Computed values

We ran r2SCAN+rVV10 on monolayer GaSe stacked on monolayer WSe2 and found that its binding energy is 14.6 meV/Å², its spacing is 3.61 Å and its interface dipole is -0.0104 eV.
We ran r2SCAN+rVV10 on monolayer MgAl2S4 stacked on monolayer MoTe2 and found that its binding energy is 14.14 meV/Å², its spacing is 3.746 Å and its interface dipole is -0.119 eV.
When monolayer Bi2Se3 stacked on monolayer GeI2 is calculated with r2SCAN+rVV10, the binding energy is 11.64 meV/Å², the spacing is 3.552 Å and the interface dipole is 0.092 eV.
When InSe on GeBi2Te4 is calculated with r2SCAN+rVV10, the binding energy is 12.8 meV/Å², the spacing is 3.59 Å and the interface dipole is 0.0226 eV.
When monolayer ZrS2 stacked on monolayer MoS2 is calculated with r2SCAN+rVV10, the binding energy is 15.6 meV/Å², the spacing is 3.31 Å and the interface dipole is 0.0391 eV.
We ran r2SCAN+rVV10 on WTeSe on MoTeSe and found that its binding energy is 17.54 meV/Å², its spacing is 3.504 Å and its interface dipole is -0.05 eV.
When monolayer MoSeTe stacked on monolayer In2Se3-tet is calculated with r2SCAN+rVV10, the binding energy is 14.3 meV/Å², the spacing is 3.75 Å and the interface dipole is -0.0426 eV.
We ran r2SCAN+rVV10 on monolayer MgAl2S4 stacked on monolayer MoTeS and found that its binding energy is 14.9 meV/Å², its spacing is 3.41 Å and its interface dipole is -0.137 eV.